With DFT (r2SCAN), we obtain for Ba(NO₃)Cl (Pnma) a root-mean-square displacement of Ba along one axis at 0 K of 0.043 angstrom, a root-mean-square displacement of N along one axis at 0 K of 0.058 angstrom, a root-mean-square displacement of Cl along one axis at 0 K of 0.059 angstrom and a root-mean-square displacement of O along one axis at 0 K of 0.075 angstrom. Calculations on DyBi₂O₄I (P4/mmm) with DFT (r2SCAN) yield a root-mean-square displacement of Dy along one axis at 0 K of 0.032 angstrom, a root-mean-square displacement of Bi along one axis at 0 K of 0.030 angstrom, a root-mean-square displacement of O along one axis at 0 K of 0.056 angstrom and a root-mean-square displacement of I along one axis at 0 K of 0.044 angstrom.